DFT results

Compound, Space group, Theory, Remark, Total magnetic moment [μB/formula unit]
Al7Ta16NbO48, Fmm2, DFT-r2SCAN, the magnetic order is undecided, 0.00
Li3PuCl7, Cm, r2SCAN+U, -, 4.00
K4Ba8SbAs3O4, Pm, r2SCAN+rVV10, -, 0.00
CoNiF6, P42nm, DFT-r2SCAN, another spin order may be lower, 3.00
TiTa3, C2/m, DFT-r2SCAN, -, 0.00
Rh8Hg3Zn3Sn2, Pm-3m, DFT-r2SCAN, -, 0.00
SrCaSeS, P4/mmm, vdW-DF-cx, -, 0.00
MnRhAs, P-62m, DFT-r2SCAN, -, 0.00